cubic NaBr (100)/α-Nd2S3 (101) was studied in r²SCAN+rVV10 with HSE06 band edges (remark: 4f levels left out), where its VBO (NaBr − Nd2S3) equals -2.14 eV and its CBO (NaBr − Nd2S3) equals 1.77 eV.

Within r²SCAN+rVV10, I-42d AgGaSe2(101) on I-42d CdSiAs2(101), fit 2 (remark: this method missed its lab check) is found to have a VBO (AgGaSe2 − CdSiAs2) of -0.65 eV and a CBO (AgGaSe2 − CdSiAs2) of -0.95 eV.

cubic Na2S (110)/cubic BeSe (110) was studied in r²SCAN+rVV10 with HSE06 band edges, where its VBO (Na2S − BeSe) equals -1.04 eV and its CBO (Na2S − BeSe) equals -0.786 eV.

Fm-3m K2Pt(111) on R-3c Al2O3(0001), fit 2 was studied in r²SCAN+rVV10 with HSE06 band edges, where its VBO (K2Pt − Al2O3) equals 2.09 eV and its CBO (K2Pt − Al2O3) equals -4.28 eV.

Within r²SCAN+rVV10 with HSE06 band edges, orthorhombic Cs2Se3 (110)/rhombohedral RbTmS2 (0001) (remark: 4f levels left out) is found to have a VBO (Cs2Se3 − RbTmS2) of -0.148 eV and a CBO (Cs2Se3 − RbTmS2) of -1.69 eV.

Within r²SCAN+rVV10 with HSE06 band edges, F-43m YPtSb(110) on Pnma LaGaO3(100) is found to have a VBO (YPtSb − LaGaO3) of 3.78 eV and a CBO (YPtSb − LaGaO3) of -1.08 eV.

orthorhombic Ca2SiO4 (100)/rhombohedral AlF3 (11-20) was studied in r²SCAN+rVV10 with HSE06 band edges, where its VBO (Ca2SiO4 − AlF3) equals 3.95 eV and its CBO (Ca2SiO4 − AlF3) equals -0.86 eV.

Within r²SCAN+rVV10 with HSE06 band edges, Pnma LaInO3(100) on Ibam SiS2(010) is found to have a VBO (LaInO3 − SiS2) of 0.38 eV and a CBO (LaInO3 − SiS2) of 0.85 eV.

Within r²SCAN+rVV10 with HSE06 band edges, Cmcm InI(010) on P42/mnm MgTa2O6(100) is found to have a VBO (InI − MgTa2O6) of 4.37 eV and a CBO (InI − MgTa2O6) of 1.34 eV.

tetragonal AgAlSe2 (110)/cubic AlAs (110) was studied in r²SCAN+rVV10 with dielectric-dependent hybrid r²SCAN band edges (remark: this method missed its lab check), where its VBO (AgAlSe2 − AlAs) equals -0.61 eV and its CBO (AgAlSe2 − AlAs) equals -0.07 eV.

hexagonal GaS (0001)/orthorhombic Sr2Si (100) was studied in r²SCAN+rVV10 with HSE06 band edges, where its VBO (GaS − Sr2Si) equals -1.85 eV and its CBO (GaS − Sr2Si) equals -0.36 eV.

Within r²SCAN+rVV10 with HSE06 band edges, Cc Cu2SiSe3(010) on Pm-3m RbCaF3(110) is found to have a VBO (Cu2SiSe3 − RbCaF3) of 5.17 eV and a CBO (Cu2SiSe3 − RbCaF3) of -2.13 eV.

Within r²SCAN+rVV10 with HSE06 band edges, cubic NaCl (100)/cubic Cu3NbSe4 (100) is found to have a VBO (NaCl − Cu3NbSe4) of -2.73 eV and a CBO (NaCl − Cu3NbSe4) of 1.80 eV.

Within r²SCAN+rVV10 with HSE06 band edges, hexagonal BN (0001)/cubic Mg2Sn (111) is found to have a VBO (BN − Mg2Sn) of -3.95 eV and a CBO (BN − Mg2Sn) of 1.53 eV.

Within r²SCAN+rVV10 with HSE06 band edges, zircon-type HfSiO4 (100)/trigonal ZrSe2 (0001) is found to have a VBO (HfSiO4 − ZrSe2) of -3.40 eV and a CBO (HfSiO4 − ZrSe2) of 3.05 eV.

tetragonal AlGaAs2 (100) [zincblende (110)]/tetragonal Ga2AsP (100) [zincblende (110)] was studied in r²SCAN+rVV10 (remark: not checked against measurements), where its VBO (AlGaAs2 − Ga2AsP) equals -0.03 eV and its CBO (AlGaAs2 − Ga2AsP) equals -0.04 eV.

rock-salt LuN (100)/tetragonal HfO2 (001) was studied in r²SCAN+rVV10 with HSE06 band edges, where its VBO (LuN − HfO2) equals 3.20 eV and its CBO (LuN − HfO2) equals -2.04 eV.

Within r²SCAN+rVV10 with HSE06 band edges, P-3m1 Ag2BaS2(0001) on Pbca HfO2(010) is found to have a VBO (Ag2BaS2 − HfO2) of 2.75 eV and a CBO (Ag2BaS2 − HfO2) of -1.28 eV.

fluorite ThO2 (111)/tetragonal HfO2 (100) was studied in r²SCAN+rVV10 with HSE06 band edges, where its VBO (ThO2 − HfO2) equals 0.0512 eV and its CBO (ThO2 − HfO2) equals -0.222 eV.

Within r²SCAN+rVV10 with HSE06 band edges, cubic ZnGa2O4 (110)/cubic TiNiSn (110) is found to have a VBO (ZnGa2O4 − TiNiSn) of -2.90 eV and a CBO (ZnGa2O4 − TiNiSn) of 0.92 eV.

tetragonal ZnSnAs2 (110)/tetragonal ZnSnP2 (110) was studied in r²SCAN+rVV10 (remark: not checked against measurements), where its VBO (ZnSnAs2 − ZnSnP2) equals 0.36 eV and its CBO (ZnSnAs2 − ZnSnP2) equals -0.65 eV.

TiSi2-type RuAl2 (101)/monoclinic As2Te3 (100) was studied in r²SCAN+rVV10 with HSE06 band edges, where its VBO (RuAl2 − As2Te3) equals 0.593 eV and its CBO (RuAl2 − As2Te3) equals 0.521 eV.

Within r²SCAN+rVV10 with HSE06 band edges, cubic ZnSe (110)/triclinic Nb2Se9 (010) is found to have a VBO (ZnSe − Nb2Se9) of -0.163 eV and a CBO (ZnSe − Nb2Se9) of 0.690 eV.

Within HSE06, P-4m2 InGaP2(112) [zincblende (110)] on I-42d AgInS2(110), fit 2 (remark: not checked against measurements) is found to have a VBO (InGaP2 − AgInS2) of 0.46 eV and a CBO (InGaP2 − AgInS2) of 0.80 eV.